Calculated properties

- Ca2Ga2GeO7 in P21: r²SCAN ferroelectric switching barrier (upper bound) 86.9 meV atom⁻¹, upper limit on the depth of the polar energy well 79.6 meV atom⁻¹, upper limit of the intrinsic coercive field 510 MV/cm, excess energy of the non-polar reference phase over the polar crystal 79.6 meV atom⁻¹
- LaBi3Fe4O12 in Pm: r²SCAN+U ferroelectric switching barrier (upper bound) 70.7 meV atom⁻¹, upper limit on the depth of the polar energy well 70.7 meV atom⁻¹, upper limit of the intrinsic coercive field 424 MV/cm, excess energy of the non-polar reference phase over the polar crystal 70.7 meV atom⁻¹